DFT results

optPBE-vdW predicts that CdSc4C2S [P-6m2] has a density of electronic states g(E) within roughly 0.2 eV on either side of the Fermi level of 0.624 states/eV per atom.